DFT results

At the HSE06 level, Hf4NbCrN6 (space group Amm2) shows a unit-cell volume of 269.6 Å³ and a number of formula units Z of 2.
At the r2SCAN level, HfP (space group Fm-3m) shows a unit-cell volume (Z = 4) of 142.6 Å³.
According to PBE, S (space group P3_121, no. 152) (remark: doubtful) has a unit-cell volume of 102.1 Å³ and a number of atoms in the cell of 3.
According to HSE06, Zn3Be2Se5 (space group R3m, no. 160) has a unit-cell volume (hexagonal axes, Z = 3) of 621.0 Å³.
According to PBE, InAs (space group Pa-3, no. 205) has a unit-cell volume of 429.0 Å³ and a number of atoms in the cell of 16.
According to HSE06, SnGaCuSeS3 (space group P1, no. 1) has a unit-cell volume (Z = 1) of 162.1 Å³.
According to PBEsol, NiWV2 (space group P4/mmm, no. 123) has a unit-cell volume (4 atoms) of 52.07 Å³.
At the PET-MAD-S 1.6 (machine-learned potential) level, TaTiPd2 (space group P4mm) shows a unit-cell volume of 63.94 Å³ and a number of formula units Z of 1.
According to LDA, NbTaHfC3 (space group I4mm, no. 107) has a unit-cell volume (Z = 2) of 133.5 Å³.
At the HSE12s level, Y3Ag2AuCu3In3 (space group Imm2) shows a unit-cell volume (24 atoms) of 479.2 Å³ and a volume per atom of 19.97 Å³.
At the r2SCAN+rVV10 level, Cu3Y2As4 (space group P4mm, no. 99) shows a unit-cell volume of 160.1 Å³ and a number of formula units Z of 1.
At the r2SCAN+rVV10 level, Hg5TeSe4 (space group P3m1, no. 156) shows a unit-cell volume of 602.8 Å³, a number of formula units Z of 2 and a volume per atom of 30.14 Å³.
According to r2SCAN, YLuO3 (space group R32) has a unit-cell volume (hexagonal axes, Z = 6) of 424.0 Å³.
According to r2SCAN+rVV10, D03 Fe3Ga (space group Fm-3m) has a unit-cell volume of 192.5 Å³, a number of formula units Z of 4 and a volume per atom of 12.03 Å³.
At the r2SCAN level, Mg5Cu3Sb5 (space group I-4m2) shows a unit-cell volume (Z = 2) of 567.6 Å³.
At the MACE-MPA-0 (machine-learned potential) level, LaY4LiS8 (space group I-4) shows a unit-cell volume of 592.4 Å³, a number of atoms in the cell of 28 and a volume per atom of 21.16 Å³.